Calculated properties

Ta3Ir3Bi2 (P4/nmm) by r²SCAN+rVV10 -> D_calc 15.55 g/cm³, energy relative to competing phases 204 meV/atom, cohesive energy Ec 6.90 eV/atom, D(EF) 0.39 per eV per atom